orthorhombic ZrWGe (space group Pnma, orthorhombic)
functional: DFT (r2SCAN)
interband ε$_2$ averaged over 800–2500 nm: 36

monoclinic Cu$_2$SiS$_3$
functional: r²SCAN+rVV10
highest AO figure of merit for longitudinal acoustic waves: 33.03 10⁻¹⁵ s³/kg
Brillouin figure (n⁷p²/ρv)_max: 556.1 10⁻⁹ m² s/kg
pressure dependence of the mean index of refraction d⟨n⟩/dP: 0.80 10⁻³ per GPa
largest stress-optical coefficient: 35.8 per TPa

V4MoRu (space group P4/mmm)
functional: DFT (r2SCAN)
V$_{zz}$(Ru): -4.14 ×10²¹ V/m²
electric field gradient asymmetry η at the ruthenium nucleus: 0.00
Ru NQCC (absolute value): 46.0 MHz
position of the highest-frequency peak in the ruthenium NQR spectrum: 13.8 MHz

trigonal La$_3$Sb$_2$Te (space group P-3m1, trigonal)
functional: hybrid DFT (HSE06)
density of electronic states g(E) within roughly 0.2 eV on either side of the Fermi level: 0.304 states/eV per atom